formula	space group	method	remark	result
L12 NiPt3	Pm-3m	DFT-PBE	not the ground state	unit cell volume (4 atoms) 58.18 Å³; volume per atom 14.55 Å³
monoclinic O6Pb2ScTa	C2/m, no. 12	PET-OMat-S (machine-learned potential)	-	unit cell volume 274.1 Å³; number of formula units Z 2; volume per atom 13.70 Å³
monoclinic CaGeMnO5	C2/c, no. 15	DFT-r2SCAN	-	unit cell volume (32 atoms) 364.2 Å³
trigonal NiPt2Ru3	P3m1, no. 156	DFT-PBEsol	-	unit-cell volume 81.16 Å³; number of formula units Z 1
n = 3 Ruddlesden–Popper O10Sr4Ti3	-	rigid-ion Morse (force field)	-	conventional cell volume 435.9 Å³; number of atoms in the cell 34
W2ReMoSn2	Cmcm	DFT-PBEsol	-	volume of the unit cell 436.6 Å³; number of atoms in the cell 24
tetragonal La4N5Ni2Sr	I4/mmm, no. 139	DFT-r2SCAN	-	volume of the unit cell (Z = 2) 420.5 Å³
rhombohedral CdGaInO6Si	R3, no. 146	MACE-MPA-0 (machine-learned potential)	-	unit-cell volume (hexagonal axes, Z = 3) 332.2 Å³
trigonal AgF6ScSr	P-31c, no. 163	DFT-r2SCAN	-	volume of the conventional unit cell (Z = 2) 294.7 Å³; volume per atom 16.37 Å³
rhombohedral Li2O6SnTe	R3, no. 146	revTPSS	-	cell volume (hexagonal axes) 314.9 Å³; number of formula units Z 3; volume per atom 10.50 Å³
monoclinic manganese thiochromite	C2/m, no. 12	DFT-r2SCAN	-	cell volume (14 atoms) 244.0 Å³
cubic BPd3Sc	Pm-3m, no. 221	PET-OMat-S (machine-learned potential)	-	unit cell volume 75.71 Å³; number of atoms in the cell 5
orthorhombic B4Be2Nb3	Cmmm, no. 65	DFT-r2SCAN	-	unit cell volume (18 atoms) 176.6 Å³; volume per atom 9.810 Å³
trigonal Co2RuSi4W2	P3m1, no. 156	DFT (LDA)	-	volume of the conventional unit cell 126.4 Å³; number of atoms in the cell 9
monoclinic AgSe2Y	C2/m, no. 12	DFT (LDA)	-	volume of the unit cell 383.6 Å³; number of formula units Z 4
tetragonal Au4Y	I4/m, no. 87	DFT-r2SCAN	-	unit cell volume 191.4 Å³; number of atoms in the cell 10; volume per atom 19.14 Å³